First-principles data

crystal & space group & expt. & method & remark & formation energy from the elements [eV per atom] \\
\hline
Ba2 La2 O2 S1 Se2 & C2/m & - & HSE06 hybrid DFT & - & -2.7 \\
Ba2 H3 La1 O6 Ti3 & P6_3/mmc & - & r2SCAN meta-GGA & - & -2.5 \\
ScWRh6 & P4/mmm & - & r2SCAN meta-GGA & - & -0.5 \\
K2ThSb2O6 & P-3m1 & - & r2SCAN+rVV10 & - & -2.3 \\
Ba1 F6 Sn2 & Immm & - & optB88-vdW & - & -3.0 \\
Pt1 S1 Si1 & P2_13 & - & HSE06 hybrid DFT & - & -0.8 \\
Sr2VO4 & Fd-3m & - & HSE06 hybrid DFT & - & -2.7 \\
NaAgAl2S2Te2 & C2 & - & r2SCAN meta-GGA & - & -0.9 \\
Au1 Nb4 Ta1 & P2/m & - & r2SCAN meta-GGA & - & 0.0 \\
Mn4 Nb2 Si5 & Ibam & - & SCAN & - & -0.5 \\
Bi1 Cd1 Cs1 Te3 & Cmcm & - & r2SCAN+rVV10 & - & -0.7 \\
Cs3US4 & Cmmm & - & r2SCAN+rVV10 & - & -1.6 \\
Fe1 Ni1 O5 V1 & C2/c & - & r2SCAN+U & - & -1.9 \\
Br2 S2 Zr1 & C2/m & - & PET-OMat-S+D3(BJ) (machine-learned potential) & - & -1.4 \\
post-aragonite barium carbonate & - & BaCO3 (witherite, Pnma): formation enthalpy = -1216.3 kJ/mol (298 K) & HSE06 hybrid DFT & - & -2.3 \\
HgIn2Te4 & R-3m & - & optB86b-vdW & - & -0.1 \\
Al1 Nb6 Sn1 & Pm-3 & - & HSE06 hybrid DFT & - & -0.2 \\
As1 Sb2 Te1 Y4 & P2/m & - & r2SCAN+rVV10 & - & -1.6 \\
L12 NiAu3 & - & - & OFR2 & - & 0.1 \\
hafnium (Hf) & P6/mmm & - & r2SCAN meta-GGA & - & 0.0 \\
Be2 F8 K2 Sr1 & R-3m & - & r2SCAN meta-GGA & - & -3.6 \\
Hf1 Se6 W1 Zr1 & P312 & - & rev-vdW-DF2 & - & -0.9 \\
La3 O6 Sc1 & R-3 & - & DFT-LDA & doubtful: it includes the strain energy of another functional's geometry & -3.7 \\
HfZr3O & Pm-3m & - & r2SCAN meta-GGA & - & -1.2 \\